First-principles data

triclinic Ag₄Mg₈ZnAl₃Te₁₆ (P1) by r²SCAN => total magnetic moment per formula unit 0.00 μB
monoclinic Sr₂PrSbO₆ (P2₁/c) by r²SCAN (remark: 4f moments left out) => total magnetic moment per formula unit 0.00 μB
cubic Na3SbSe4 (I-43m) by HSEsol => total magnetic moment per formula unit 0.00 μB
BaLa5Bi6 (C2/m) by r2SCAN+rVV10 => total magnetic moment per formula unit 0.00 μB
monoclinic LiOH·3H₂O (Cc) by r2SCAN+D4 => total magnetic moment per formula unit 0.00 μB
tetragonal Pr₂Co₃RuSi₄ (P4̄m2) by r²SCAN (remark: 4f moments left out; the magnetic order is undecided) => total magnetic moment per formula unit 0.00 μB
triclinic Hg₃PoF₆ (P1) by optB86b-vdW => total magnetic moment per formula unit 0.00 μB
Ti2N2F (I4/mmm) by r²SCAN => total magnetic moment per formula unit 0.00 μB